* cubic As3Ga4N [P-43m, no. 215], holes: HSE06 + spin-orbit coupling (S²σ/τ)_max at T = 300 K subject to abs(S) ≥ 100 μV/K 5.7 ×10¹⁰ W/(m K² s)